| Formula | Space group | Functional | Result |
|---|---|---|---|
| Zr3MoPd2Si3 | Amm2 | r2SCAN meta-GGA | volume of the unit cell (18 atoms) 298.0 Å³ |
| Mg3ZnO4 | P3m1, No. 156 | DFT (PBEsol) | unit-cell volume 95.16 Å³; number of formula units Z 1; volume per atom 11.89 Å³ |